- rhombohedral Bi3InS6 [No. 160], biaxial ε_∥ = +4.5%, (0001) plane: r2SCAN+D3(BJ) calculated band gap 0.80 eV
- C6H15N3O10P2 [P21]: HSE calculated band gap 5.98 eV
- trigonal ordered VSe1.75S0.25 [No. 156], opposite spins on successive (0001) layers: r2SCAN+D3(BJ) calculated band gap 0.00 eV
- tetragonal MgIn2SnAs4 [No. 121], under 1 GPa pressure: GGA-PBEsol calculated band gap 0.20 eV
- tetragonal TaV7 [No. 139], under +3% shear between [001] and [100]: r2SCAN+SOC calculated band gap 0.00 eV
- monoclinic vanadium oxyphosphate [No. 12]: HSE calculated band gap 3.35 eV
- tetragonal Mg3Au2Pb [No. 123]: r²SCAN calculated band gap 0.00 eV
- rhombohedral Ag7MgF12 [No. 148]: HSE calculated band gap 0.00 eV